Computed values

[r²SCANh] Rb₂HgH₄ (space group Cmcm): volume of the conventional unit cell (Z = 4) = 604.2 Å³
[DFT (LDA)] La₂Cu₂Al₃Ga₃ (space group C2): cell volume V = 366.7 Å³, number of atoms in the cell = 20
[DFT (r2SCAN)] YGaAl₂ (space group P4/mmm): conventional cell volume = 76.09 Å³, number of atoms in the cell = 4
[DFT (r2SCAN)] TlYSi₂O₆ (space group C2/c): unit cell volume (40 atoms) = 543.6 Å³
[SevenNet-l3i5 (machine-learned potential)] MgMnCo₂Ag₂ (space group P2₁/m): cell volume V = 175.1 Å³, number of formula units Z = 2
[DFT (LDA)] ScAg2 (space group I4/mmm): cell volume (Z = 2) = 104.1 Å³
[hybrid DFT (HSE06)] CsFe(CO3)2 (space group R-3): volume of the unit cell (hexagonal axes) = 424.8 Å³, number of formula units Z = 3
[DFT (r2SCAN)] ZrGe2 (space group Fddd): cell volume V = 433.8 Å³, number of atoms in the cell = 24, volume per atom = 18.08 Å³
[DFT-PBE] LuCoC₂ (space group Amm2): unit cell volume = 91.76 Å³, number of atoms in the cell = 8
[DFT (r2SCAN)] Sc₆ZnGaC₂ (space group Fm3̄m): cell volume = 719.6 Å³, number of atoms in the cell = 40
[r²SCAN+D4] perovskite calcium tin oxide: conventional cell volume = 245.8 Å³, number of formula units Z = 4
[DFT (r2SCAN)] BaTi₂Se₅ (space group I4/mmm): cell volume V (Z = 2) = 457.4 Å³